Computed values

| formula | space group | theory | result |
|---|---|---|---|
| Ni$_{2}$SrGe | P6$_{3}$/mmc | DFT-LDA | atomic volume 18 Å^3/atom |
| Rb$_{2}$B$_{12}$H$_{12}$ | Fm-3 | r²SCAN | minimum boron–hydrogen bond distance d$_{min}$ 1.20 Å; minimum rubidium–hydrogen bond distance d$_{min}$ 2.98 Å |